Computed values

Formula & Symmetry & Method & Electronic permittivity & Refractive index & Birefringence & Reflectance below the gap & Electronic polarisability [Å³ per formula unit] \\
\hline
La$_{3}$SiO$_{2}$N$_{3}$ & Fmm2 & DFT-HSE06 & 5.85 & 2.42 & 0.024 & 0.172 & 19.0 \\